Within r2SCAN, Ni₈N (Fm-3m) is found to have a unit cell volume of 365.3 Å³ and a number of formula units Z of 4.